TaMo3Se2S6 [Pmm2] was studied in r2SCAN+rVV10, where its states at the Fermi level equals 0.21 per eV per atom.
SrRu2GeN [Cmcm] was studied in r2SCAN meta-GGA, where its states at the Fermi level per eV per atom of its element (Sr 4d) equals 0.30, its states at the Fermi level per eV per atom of its element (Ru 4d) equals 0.88, its states at the Fermi level per eV per atom of its element (Ge 4s) equals 0.037, its states at the Fermi level per eV per atom of its element (Ge 4p) equals 0.21 and its states at the Fermi level per eV per atom of its element (N 2p) equals 0.23.
LaTa3O9 [Pnma] (T = 300 K) was studied in r2SCAN meta-GGA, where its isochoric heat capacity equals 2.58 MJ/(m³ K) and its cubic forces at classical thermal displacements percent of harmonic equals 13.
Within Eliashberg theory (on r2SCAN's linear response, with PBEsol's spin-orbit correction), PtIrTe3 [R-3m] is found to have a Sommerfeld coefficient γ in r2SCAN, with any correction for spin-orbit coupling of 9.81 mJ/(mol K²), a superconducting temperature by anisotropic Eliashberg theory in r2SCAN, with any correction for spin-orbit coupling of 1.7 K, an electron-phonon coupling λ of 0.59, a superconducting temperature by isotropic Eliashberg theory of 1.4 K, a London penetration depth without defects in r2SCAN, with any correction for spin-orbit coupling of 64 nm and a coherence length without defects in r2SCAN, with any correction for spin-orbit coupling of 308 nm.
La3CuSiSe7 [P6_3] (T = 600 K) was studied in r2SCAN+rVV10, where its frequency below which heat is carried (50%) equals 34 cm-1 and its frequency below which heat is carried (90%) equals 80 cm-1.
Within r2SCAN meta-GGA, TaMoC [P3m1] is found to have a unscreened plasma energy of free electrons of 5.34 eV, a least unscreened plasma energy over polarisations of 5.14 eV, a lowest plasmon of 12.41 eV, a sunlight absorbed by an opaque piece of 43 %, a daylight through a 10 nm film of 22 % and a width of hyperbolic range of 0.00 eV.
LaMg2GeSi [I4mm] was studied in r2SCAN meta-GGA, where its interband ε2 (3 eV) equals 14 and its interband ε2 (5 eV) equals 7.6.
Within r2SCAN+rVV10, Cu2MgSnTe4 (1 0 0) [P-42m] (top layer a half-occupied layer of CuSn, then 2 Te) is found to have a surface energy of 0.58 J/m2.
Within r2SCAN meta-GGA, SrScO(AsO4) [C2/c] (T = 300 K) is found to have a median free path (heat carriers) of 6.6 nm, a median speed (heat carriers) of 3.0 km/s and a median lifetime (heat carriers) of 2.5 ps.
NaCrS2 (sodium thiochromite) [P-3m1] (keeping the NaCrSe2 lattice) was studied in PBEsol+U+SOC, where its magnetic moment equals 0.75 μB/atom.
TaWMo2S8 [P3m1] ((0001) in-plane biaxial strain of +1.5%) was studied in rVV10, where its density of states within about 0.4 eV of the Fermi level equals 0.194 states/eV per atom, its energy relative to the unstrained cell equals 6.516 meV/atom and its mean in-plane stress, positive in tension equals 3.649 GPa.
Ni8Al2Si [P4/mmm] was studied in r2SCAN meta-GGA (remark: the magnetic order is undecided), where its magnetic moment equals 0.00 μB/atom.
Within RPA+ on r2SCAN's orbitals, Zn hopping between interstitial positions in SiO2 (silicon dioxide) (α-quartz, 2+ charge state) (remark: this method missed its lab check) is found to have a migration barrier (along [0 0 1]) of 0.12 eV.
Sr2Pd3CuZn4 [P-4m2] was studied in r2SCAN meta-GGA, where its nearest neighbours (Cu–Zn) equals 2.51 Å, its nearest neighbours (Pd–Zn) equals 2.51 Å and its nearest neighbours (Sr–Pd) equals 3.32 Å.
Within r2SCAN meta-GGA, CaNi5In [R-3m] is found to have a field gradient Vzz (In) of -0.99 ×10²¹ V/m², a field gradient's asymmetry (In) of 0.00, a quadrupole coupling size (In) of 18.5 MHz and a highest NQR line (In) of 3.09 MHz.
Yb4Ni13C4 [Cmmm] was studied in r2SCAN meta-GGA, where its electrons per atom (filled shells, C 2p) equals 3.4 and its band centre from the Fermi level (filled shells, C 2p) equals -5.48 eV.
Within r2SCAN meta-GGA, In2TeO6 (indium tellurate) [P321] is found to have a largest longitudinal e of 0.16 C/m², a largest longitudinal d of 1.1 pC/N, a largest shear d of 2.5 pC/N, a size of hydrostatic d of 0.0 pC/N, a largest longitudinal g of 11.0 mV m/N and a largest thickness coupling k2 of 0.1 %.
Hf3Mn2Ga6 [Pmmn] was studied in r2SCAN meta-GGA, where its plasma frequency equals 1.32 eV, its rms Fermi velocity equals 1.49 ×10⁵ m/s, its resistivity times mean free path equals 46.9 ×10⁻¹⁶ Ω m², its lowest plasma frequency equals 1.23 eV, its highest plasma frequency equals 1.45 eV and its resistivity times mean free path along best axis equals 41.6 ×10⁻¹⁶ Ω m².
Within HSE06 hybrid DFT, BaInGeF [P3m1] is found to have a magnetic moment of 0.00 μB/atom.
Within HSE06 + spin-orbit coupling, the Hg0.375Zn0.625S0.5625Te0.4375/Zn0.5Cd0.5S0.1875Se0.8125 heterojunction (substrate: GaAs(001)) is found to have an electron barrier from the first layer into the second of 0.064 eV, a hole barrier from the first layer into the second of 0.783 eV, a theoretical first layer's gap of 0.973 eV and a theoretical second layer's gap of 1.820 eV.
Within r2SCAN meta-GGA, K3Sc3SnS8 [R-3m] is found to have a rms displacement along one axis at 0 K (K) of 0.062 Å, a rms displacement along one axis at 0 K (Sc) of 0.048 Å, a rms displacement along one axis at 0 K (Sn) of 0.039 Å and a rms displacement along one axis at 0 K (S) of 0.052 Å.
CoNi7Si8 (0 1 0) [P-1] (top layer Ni, then Si, Si, Ni, Ni, Si and Ni) was studied in r2SCAN meta-GGA, where its work function equals 4.69 eV.
Within DFT (PBEsol), YTh3C4 [Cmmm] is found to have a volume of 17.8 Å³/atom.
Within HSE06 hybrid DFT, La2AgAlS5 [Cmc2_1] is found to have an electronic permittivity of 6.57, a refractive index of 2.56, a birefringence of 0.033, a reflectance below the gap of 0.192 and an electronic polarisability of 30.8 Å³ per formula unit.
HfNiRhIr [Pmmm] was studied in r2SCAN meta-GGA, where its states at the Fermi level per eV per atom of its element (Hf 5d) equals 0.23, its states at the Fermi level per eV per atom of its element (Ni 3d) equals 0.80, its states at the Fermi level per eV per atom of its element (Rh 4d) equals 0.85 and its states at the Fermi level per eV per atom of its element (Ir 5d) equals 0.86.
Within r2SCAN meta-GGA, CrFe4Rh5 [P4/mmm] is found to have an absorption of a small sphere in water (400 to 700 nm) of 9.5 μm²/μm³ and an absorption of a small sphere in water (700 to 1350 nm) of 4.0 μm²/μm³.
Electrons in the conduction band of MgCdGe2P4 [I-4] was studied in r2SCAN + spin-orbit coupling, where its Seebeck coefficient at 300 K (doping 1e+18 per cm³) equals -544 μV/K, its Seebeck coefficient at 300 K (doping 1e+19 per cm³) equals -348 μV/K, its Seebeck coefficient at 300 K (doping 1e+20 per cm³) equals -167 μV/K and its Seebeck coefficient at 300 K (doping 1e+21 per cm³) equals -61 μV/K.
AgIn4Ga5 [C2] was studied in r2SCAN meta-GGA, where its states at the Fermi level equals 0.38 per eV per atom.
CuGeSiP3 [Cm] was studied in r2SCAN meta-GGA, where its volume equals 18.5 Å³/atom.
Y6MgFe2 [Immm] was studied in r2SCAN meta-GGA, where its electrons per atom (filled shells, Y 4d) equals 2.2, its band centre from the Fermi level (filled shells, Y 4d) equals -1.19 eV, its electrons per atom (filled shells, Fe 3d) equals 6.8 and its band centre from the Fermi level (filled shells, Fe 3d) equals -2.30 eV.
V5Au [P2/m] was studied in DFT-LDA, where its density of states within about 0.4 eV of the Fermi level equals 1.056 states/eV per atom.
CoNbO4 [P2/c] was studied in r2SCAN meta-GGA, where its magnetic moment equals 0.00 μB/atom.